First-principles data

crystal  theory  shortest nearest-neighbour distance across the interface [Å]  dipole-induced potential shift at the interface [eV]
cubic CdTe(100) covered by orthorhombic CaTi₂O₄(001)  r2SCAN+rVV10  3.06  -1.09